Computed values

* YNaS2 (space group P2/m): PBEsol low-frequency dielectric constant 13.7
* RbZnP (space group P63/mmc): PBEsol (remark: doubtful) low-frequency dielectric constant 12.2
* Mg3Zn3S2Se2Te2 (space group P1, #1): PBEsol (remark: doubtful) low-frequency dielectric constant 9.2
* NaMo6Cl13 (space group P-1, #2): r²SCAN+U and r²SCAN+U+rVV10 low-frequency dielectric constant 5.4